Calculated properties

Ag$_{5}$PO$_{4}$Se (P4/nmm) | MACE-MPA-0 (machine-learned potential) | formation energy -0.95 eV per atom
Ca2Os3O8 (Cm) | r2SCANh | largest atomic moment 0.56 μB | magnetisation 0.00 T
IrRu$_{3}$Sc$_{4}$ (I4/mmm) | r2SCAN | plasma frequency 6.72 eV | rms Fermi velocity 7.05 ×10⁵ m/s | resistivity times mean free path 8.17 ×10⁻¹⁶ Ω m² | lowest plasma frequency 6.54 eV | highest plasma frequency 6.81 eV | resistivity times mean free path along best axis 7.92 ×10⁻¹⁶ Ω m²
Sr3Rh4Sn13 (Pm-3n), neutral Sr vacancy, Sr-rich | r2SCAN | unrelaxed formation energy 3.29 eV | change of net moment 0.0 μB
spinel cobalt rhodite(3 1 1) surface | r2SCAN (remark: may be polar) | surface energy 1.75 J/m²
InAlN2 (Pmc21), N vacancy, site 2a at 0 0.19 0.59 | r2SCAN with HSE06 band edges (remark: further charges may be stable) | transition level above valence band (+3/+2) 0.35 eV | transition level below conduction band (+3/+2) 2.15 eV | transition level above valence band (+2/+1) 0.37 eV | transition level below conduction band (+2/+1) 2.13 eV | transition level above valence band (+1/0) 2.48 eV | transition level below conduction band (+1/0) 0.03 eV
CsLaPbF6 (P3), neutral H interstitial, 27-atom cell, from the pure elements | r2SCAN+rVV10 | formation energy 2.32 eV
Ag$_{5}$MgLa$_{6}$ (Immm) | r2SCAN | resistivity times mean free path along worst axis 20.5 ×10⁻¹⁶ Ω m²
TiSi$_{2}$C$_{3}$ (P3m1) | PET-OMAD-S+D3(BJ) (machine-learned potential) | lowest optical phonon at the zone centre (negative if imaginary) 63.41 cm⁻¹ | mean lattice thermal conductivity at 300 K 79.36 W/(m K) | lattice thermal conductivity across the c axis at 300 K 107.3 W/(m K) | lattice thermal conductivity along the c axis at 300 K 23.48 W/(m K) | mean lattice thermal conductivity at 300 K with a single isotope of each element 88.05 W/(m K)
CuZr$_{3}$P$_{8}$O$_{28}$ (P1) | r2SCAN | bulk modulus 32 GPa
ordered Ga$_{0.5}$Al$_{0.5}$P (R3m), gallium-site vacancy | r2SCAN with HSE06 band edges (remark: further charges may be stable) | zero phonon line (hole capture at charge -2) 1.25 eV | relaxation energy (hole capture at charge -2) 0.18 eV | mean phonon energy (hole capture at charge -2) 29 meV | lower bound on the Huang Rhys factor (hole capture at charge -2) 6.2 | classical barrier to nonradiative capture (hole capture at charge -2) 1.60 eV | emission peak if radiative (hole capture at charge -2) 1.07 eV
TaCdTl$_{2}$S$_{2}$ (R3m) | r2SCAN+rVV10 | ratio of the second-greatest to the greatest of the three principal plasma energies 1 | share of sunlight that a flat surface absorbs 36 % | transmittance of daylight through a film 10 nm thick 47 % | plasmonic quality −ε1/ε2 at 633 nm 0.99 | reflectance at 633 nm 62 % | contrast of the reflectance between polarisations at 633 nm 51 points
SrYNiTe3 (C2/m) | r2SCAN+rVV10 | field gradient Vzz (Sr) -2.37 ×10²¹ V/m² | field gradient's asymmetry (Sr) 0.63 | quadrupole coupling size (Sr) 17.5 MHz | highest NQR line (Sr) 2.82 MHz | field gradient Vzz (Ni) 11.2 ×10²¹ V/m² | field gradient's asymmetry (Ni) 0.22
Ru$_{5}$VTi$_{6}$ (Immm) | r2SCAN | volume 14.6 Å³ per atom
monoclinic silicon arsenide (C2/m), substitutional tin on the arsenic site, site 4i at 0.04 0 0.32, in the growth that favours it most | r2SCAN+rVV10 with HSE06 band edges | formation energy with Fermi level at valence band top (charge 0) 1.57 eV | formation energy with Fermi level at valence band top (charge -1) 1.65 eV
In$_{3}$Cu$_{8}$Hf (P1), neutral indium-site vacancy (next to 12 Cu, 3 Hf and 1 In), 36-atom cell | r2SCAN+SOC | density of states within about 0.4 eV of the Fermi level 0.274 states/eV per atom
Ti3V3Sn2 (R32), 119Sn Mössbauer spectrum | r2SCAN | isomer shift against CaSnO3 or SnO2 (Sn) 1.47 mm/s | field gradient's asymmetry (Sn) 0.00
NiMo$_{4}$Ti$_{5}$ (P4/mmm) | HSE06 | formation energy -0.06 eV per atom
TiPbI$_{6}$ (P$\bar{3}$m1), hydrogen in an interstitial position | the study of a defect (r2SCAN+rVV10, against HSE06's band edges) | formation energy of interstitial H⁺ at the valence-band top 0.69 eV | defect's formation energy in mid-gap, under the growth that favours it 1.94 eV
orthorhombic lanthanum scandate (Pnma), lanthanum self-interstitial, in the growth that favours it most | r2SCAN with HSE06 band edges (remark: further charges may be stable) | formation energy with Fermi level at valence band top (charge +3) -5.24 eV | formation energy with Fermi level at valence band top (charge +1) 3.44 eV | formation energy with Fermi level at valence band top (charge 0) 8.19 eV | formation energy with Fermi level at valence band top (charge -1) 12.83 eV
Sr$_{6}$Si$_{2}$O (P2$_{1}$/c) | r2SCAN | energy above hull 72 meV/atom | cohesive energy 3.46 eV/atom | density 3.50 g/cm³
Al$_{2}$Ga$_{2}$Ag$_{5}$ (C2/m) | r2SCAN | states at the Fermi level per eV per atom of its element (Ag 4d) 0.053 | states at the Fermi level per eV per atom of its element (Ga 4s) 0.11 | states at the Fermi level per eV per atom of its element (Ga 4p) 0.33 | states at the Fermi level per eV per atom of its element (Al 3p) 0.29
LiAgNpCl6 (P-31c) | HSE06 | calculated least direct gap 3.08 eV
TiPtO$_{3}$ (P$\bar{1}$) | r2SCAN+U | magnetic moment 0.00 μB per atom